Ca2Al2Sn2O9 (space group #60) by HISS → HISS-predicted energy gap 5.88 eV, calculated HISS minimum direct gap minus fundamental gap 0.00 eV